DFT results

r2SCAN meta-GGA gives NaBa2TcH6 (Fm-3m) an elastic constant (C11) of 102 GPa, an elastic constant (C12) of 28.3 GPa and an elastic constant (C44) of 28.4 GPa.
As measured, As2Se5 (amorphous, glass) has a refractive index of 2.653 (at 5000 nm). r²SCAN+rVV10 shifted to the HSE06 gap predicts that As2Se5 (Fdd2) has a refractive index at long wavelengths of 2.60, an electronic permittivity of 6.78, a refractive index at 589 nm of 2.91, a birefringence at long wavelengths of 0.225, a birefringence at 589 nm of 0.193 and an onset of direct absorption at 1 per μm of 2.52 eV.
r2SCAN meta-GGA predicts that B2Al3NP4 (R3m) has a volume of 14.7 Å³/atom.
r2SCAN meta-GGA predicts that HfNb2Au (P4mm) has a shear modulus of 48.1 GPa, a Young's modulus of 131 GPa, a Poisson ratio of 0.36, a density of 12.5 g/cm³, a hydrostatic bulk modulus of 161 GPa and a universal anisotropy index of 0.08.
r²SCAN+SOC predicts that free carriers (electrons) in orthorhombic BaSi2 (remark: The undoped crystal's own electrons and holes change the coefficient by 10 μV/K or more up to 10¹⁸ per cm³ at 900 K, and the second set's often at heavier doping and lower temperature too. Those values hang on the gap, and on giving electrons and holes the same relaxation time. r2SCAN usually makes a gap too narrow. HSE06 gives these bands a gap of 1.28 eV) has a Seebeck coefficient at 600 K (doping 1e+18 per cm³) of -678 μV/K, a Seebeck coefficient at 600 K (doping 1e+19 per cm³) of -481 μV/K, a Seebeck coefficient at 600 K (doping 1e+20 per cm³) of -292 μV/K and a Seebeck coefficient at 600 K (doping 1e+21 per cm³) of -131 μV/K.
PET-MAD-S 1.6 (machine-learned potential) predicts that Sc2ZnSb4 (P-4m2) ((001) plane strained biaxially by +1.6%) has an energy relative to the unstrained cell of 3.905 meV/atom and a mean in-plane stress, positive in tension of 1.619 GPa.
r²SCAN+rVV10 shifted to the HSE06 gap gives C7H8Br3N (P21/c) an onset of direct absorption at 1 per μm of 3.45 eV, a calculated onset above band gap of 0.06 eV, an onset of direct absorption at 10 per μm of 3.54 eV, a direct absorption at 589 nm of 0.00 per μm and an efficiency of an ideal solar cell 0.5 μm thick by direct absorption of 1.5 %.
r2SCAN meta-GGA gives K3Y(PO4)2 (P-3m1) a volume of 15.0 Å³/atom.
HSE12 gives WRu2Zn (P4/mmm) a density of states within about 0.2 eV of the Fermi level of 0.313 states/eV per atom, a mean Fermi velocity of 4.225 10⁵ m/s, a shear modulus (Hill average) of 117.0 GPa, a Young's modulus (Hill average) of 303.1 GPa, an elastic constant C11 of 392.7 GPa and an elastic constant C12 of 236.4 GPa.
r2SCAN meta-GGA gives Ti3TaGe2C2 (P3m1) a field gradient Vzz (Ta) of 2.91 ×10²¹ V/m², a field gradient's asymmetry (Ta) of 0.00, a quadrupole coupling size (Ta) of 223 MHz and a highest NQR line (Ta) of 47.8 MHz.
r2SCAN meta-GGA gives Fe4CoAl2 (R-3m) a site moments (Co) of 1.31 μB and a site moments (Al) of -0.10 μB.
r2SCAN meta-GGA gives Sr2GaSn6 (Amm2) a resistivity times mean free path along worst axis of 62.7 ×10⁻¹⁶ Ω m².